Computed values

[DFT (r2SCAN)] Gd2Ag in I4/mmm: absorption cross section per unit volume of a small sphere in water from 400 to 700 nm = 20 μm²/μm³, absorption cross section per unit volume of a small sphere in water from 700 to 1350 nm = 7.0 μm²/μm³
[DFT (r2SCAN)] intermetallic La2Ni in P-62m, #189: absorption cross section per unit volume of a small sphere in water from 400 to 700 nm = 14 μm²/μm³, absorption cross section per unit volume of a small sphere in water from 700 to 1350 nm = 5.0 μm²/μm³
[DFT (r2SCAN)] intermetallic V3Sn in Pm-3n, #223: absorption cross section per unit volume of a small sphere in water from 400 to 700 nm = 11 μm²/μm³, absorption cross section per unit volume of a small sphere in water from 700 to 1350 nm = 3.9 μm²/μm³
[DFT (r2SCAN)] MgPd5As in P4/mmm: absorption cross section per unit volume of a small sphere in water from 400 to 700 nm = 16 μm²/μm³, absorption cross section per unit volume of a small sphere in water from 700 to 1350 nm = 4.0 μm²/μm³
[r2SCAN+rVV10] BaAgZnSb2 in I-4m2: absorption cross section per unit volume of a small sphere in water from 400 to 700 nm = 11 μm²/μm³, absorption cross section per unit volume of a small sphere in water from 700 to 1350 nm = 7.5 μm²/μm³
[DFT (r2SCAN)] intermetallic ScPd2Cu in Fm-3m, #225: absorption cross section per unit volume of a small sphere in water from 400 to 700 nm = 17 μm²/μm³, absorption cross section per unit volume of a small sphere in water from 700 to 1350 nm = 9.2 μm²/μm³
[DFT (r2SCAN)] ZrTi3Rh2 in P4mm: absorption cross section per unit volume of a small sphere in water from 400 to 700 nm = 12 μm²/μm³, absorption cross section per unit volume of a small sphere in water from 700 to 1350 nm = 3.9 μm²/μm³
[DFT (r2SCAN)] Rh5Si2B in Pbam, #55: absorption cross section per unit volume of a small sphere in water from 400 to 700 nm = 17 μm²/μm³, absorption cross section per unit volume of a small sphere in water from 700 to 1350 nm = 4.2 μm²/μm³